r2SCAN+rVV10 gives orthorhombic As9 P2 Rb3 in #60 a mass per unit volume of 3.73 g/cm³, an energy relative to the most stable decomposition products of 2 meV/atom and a crystal binding energy relative to isolated atoms of 2.99 eV/atom.